Simulation summary

calcium manganese zirconium oxide (Ca2MnZrO6) [P2_1/c, no. 14], T = 300 K
functional: r2SCAN+U
phononic part of the thermal conductivity: 6.1 W/m-K
lattice thermal conductivity κl in the absence of isotopic disorder: 6.2 W/m-K
lattice thermal conductivity of a polycrystal with 100 nm grains: 4.4 W/m-K
lattice component of thermal diffusivity: 2.2 mm²/s
isochoric heat capacity per unit volume: 2.78 MJ/(m³ K)
heat-capacity-weighted mean anharmonic linewidth relative to frequency (%): 1.8

Zr3O3N2 [Cmcm], at 300 K
functional: DFT (r2SCAN)
phononic part of the thermal conductivity: 15 W/m-K
lattice thermal conductivity κl in the absence of isotopic disorder: 15 W/m-K
lattice thermal conductivity of a polycrystal with 100 nm grains: 7.9 W/m-K
lattice component of thermal diffusivity: 6.9 mm²/s
isochoric heat capacity per unit volume: 2.17 MJ/(m³ K)
heat-capacity-weighted mean anharmonic linewidth relative to frequency (%): 1.7

Zr3GeO8 [I-42m, no. 121], T = 600 K
functional: DFT (r2SCAN)
phonon thermal conductivity along the a axis: 2.8 W/m-K
κL along b: 2.8 W/m-K
lattice thermal conductivity κl in the c direction: 2.3 W/m-K

BaSiTeO6 [P-31c, no. 163], T = 300 K
functional: DFT (r2SCAN)
phononic part of the thermal conductivity: 8.6 W/m-K
lattice thermal conductivity κl in the absence of isotopic disorder: 8.7 W/m-K
lattice thermal conductivity of a polycrystal with 100 nm grains: 6.0 W/m-K
lattice component of thermal diffusivity: 4.2 mm²/s
isochoric heat capacity per unit volume: 2.07 MJ/(m³ K)
heat-capacity-weighted mean anharmonic linewidth relative to frequency (%): 1.0

Na3Sc(BO3)2 [P2_1/c, no. 14], T = 300 K
functional: DFT (r2SCAN)
phonon thermal conductivity along the a axis: 1.9 W/m-K
κL along b: 1.9 W/m-K

BaGeB2S6 [P1], at 300 K
functional: DFT (r2SCAN)
phonon thermal conductivity along the a axis: 3.7 W/m-K
κL along b: 3.2 W/m-K
lattice thermal conductivity κl in the c direction: 3.2 W/m-K

magnesium gallium selenide (MgGa2Se4) [R-3m, no. 166], T = 300 K
functional: r2SCAN+rVV10
phonon thermal conductivity along the a axis: 12 W/m-K
κL along b: 12 W/m-K
lattice thermal conductivity κl in the c direction: 1.9 W/m-K

chromium vanadium sulfide (CrVS4) [P-6m2, no. 187], T = 300 K
functional: r2SCAN+rVV10
phononic part of the thermal conductivity: 48 W/m-K
lattice thermal conductivity κl in the absence of isotopic disorder: 49 W/m-K
lattice thermal conductivity of a polycrystal with 100 nm grains: 23 W/m-K
lattice component of thermal diffusivity: 24 mm²/s
isochoric heat capacity per unit volume: 2.03 MJ/(m³ K)
heat-capacity-weighted mean anharmonic linewidth relative to frequency (%): 0.42

zinc gallium aluminum selenide (Zn3GaAlSe6) [R3, no. 146], T = 600 K
functional: DFT (r2SCAN)
phononic part of the thermal conductivity: 3.0 W/m-K
lattice thermal conductivity κl in the absence of isotopic disorder: 3.1 W/m-K
lattice thermal conductivity of a polycrystal with 100 nm grains: 1.8 W/m-K
lattice component of thermal diffusivity: 1.8 mm²/s
isochoric heat capacity per unit volume: 1.70 MJ/(m³ K)
heat-capacity-weighted mean anharmonic linewidth relative to frequency (%): 3.2

vanadium molybdenum oxide (VMoO5) [Cm, no. 8], T = 300 K
functional: r2SCAN+U
phonon thermal conductivity along the a axis: 5.5 W/m-K
κL along b: 13 W/m-K
lattice thermal conductivity κl in the c direction: 5.1 W/m-K